Q: What does r2SCAN meta-GGA give for ZnGa₂Se₃S [P1] (at 600 K)?
A: The a-axis lattice thermal conductivity of a single 100 nm grain is 2.4 W/m·K, the intragranular κ_lat along the b axis (grain size 100 nm) is 2.5 W/m·K and the single-grain lattice thermal conductivity κl (c axis, 100 nm grain) is 3.0 W/m·K.

Task: estimate the r²SCAN+rVV10 result for Sr4BiSbTe [I212121].
Answer: mean atomic volume 35.7 Å^3/atom